DFT results

TiTa$_5$Ru$_6$ intermetallic [Immm, no. 71] was studied in r2SCAN meta-GGA, where its energy of formation equals -0.46 eV/atom.

Ir-193 Moessbauer spectrometry of niobium iridium silicide (Nb$_2$IrSi$_2$) [C2/m, no. 12] was studied in r2SCAN meta-GGA, where its isomer shift against Ir metal (Ir) equals 0.23 mm/s.